DFT results

When substitutional aluminum on the zinc site in pirquitasite (silver zinc tin sulfide) (I-4) is calculated with DD-RSH-CAM, the transition level above valence band (+1/0) is 2.10 eV and the transition level below conduction band (+1/0) is 0.03 eV.